DFT results

With r2SCAN+rVV10 with HSE06 band edges, we obtain for an Ag-on-In antisite defect in ordered AgIn<sub>0.5</sub>Ga<sub>0.5</sub>Te<sub>2</sub> in I-4 (at the defect's most favorable μ limit) (remark: further charges may be stable) an E<sub>form</sub> (E<sub>F</sub> at midgap) of 0.70 eV.
With r2SCAN+rVV10 with HSE06 band edges, we obtain for N at the Te position in CsAg<sub>5</sub>Te<sub>3</sub> in P4<sub>2</sub>/mnm (8i, frac. coords. 0.18 0.61 0, growth conditions minimizing the defect's E<sub>form</sub>) (remark: further charges may be stable) an E<sub>form</sub> (E<sub>F</sub> at midgap) of 4.74 eV.
With r2SCAN with HSE06 band edges, we obtain for N at the S position in gudmundite (FeSbS) (at the defect's most favorable μ limit) (remark: further charges may be stable) an E<sub>form</sub> (E<sub>F</sub> at midgap) of 2.55 eV.
With r2SCAN with HSE06 band edges, we obtain for O at the Se position in PdSe in P4<sub>2</sub>/mbc (Wyckoff position 8g (0.4, 0.9, 0.25), chemical potential limit giving the lowest defect formation energy) an E<sub>form</sub> (E<sub>F</sub> at midgap) of 0.85 eV.
With r2SCAN+rVV10 with HSE06 band edges, we obtain for a native Au interstitial in K<sub>2</sub>AuP in Cmcm (at the defect's most favorable μ limit) (remark: further charges may be stable) an E<sub>form</sub> (E<sub>F</sub> at midgap) of 1.49 eV.
Calculations on Li at the Zn position in ordered Mg<sub>0.5</sub>Zn<sub>0.5</sub>S in Pmc2<sub>1</sub> (at the defect's most favorable μ limit) with r2SCAN with HSE06 band edges yield an E<sub>form</sub> (E<sub>F</sub> at midgap) of 0.03 eV.
With r2SCAN+rVV10 with HSE06 band edges, we obtain for an As-on-In antisite defect in Ca<sub>3</sub>In<sub>2</sub>As<sub>4</sub> in Pnnm (at the defect's most favorable μ limit) (remark: further charges may be stable) an E<sub>form</sub> (E<sub>F</sub> at midgap) of 1.09 eV.
Calculations on the point defect v_O in terbium tantalate in No. 15 (8f (0.24, 0.47, 0.21), growth conditions giving the lowest defect formation energy) with r2SCAN with HSE06 band edges yield an E<sub>form</sub> (E<sub>F</sub> at midgap) of 0.17 eV.
With r2SCAN+rVV10 with HSE06 band edges, we obtain for Ba on Th's site in BaThBr6 in Pmma (in the growth that favours it most) (remark: further charges may be stable) an E<sub>form</sub> (E<sub>F</sub> at midgap) of 0.79 eV.
With r2SCAN with HSE06 band edges, we obtain for a native O interstitial in CaWO<sub>4</sub> in I4<sub>1</sub>/a (at the defect's most favorable μ limit) (remark: further charges may be stable) an E<sub>form</sub> (E<sub>F</sub> at midgap) of 2.63 eV.
With r2SCAN+rVV10 with HSE06 band edges, we obtain for the Cu vacancy in I-Cu<sub>2</sub>WS<sub>4</sub> (at the defect's most favorable μ limit) an E<sub>form</sub> (E<sub>F</sub> at midgap) of 0.65 eV.
Calculations on Mo on As's site in AgAsTeO6 in P-31c (in equilibrium with the phases into which the crystal would decompose) with r2SCAN with HSE06 band edges yield an E<sub>form</sub> (E<sub>F</sub> at midgap) of 1.32 eV.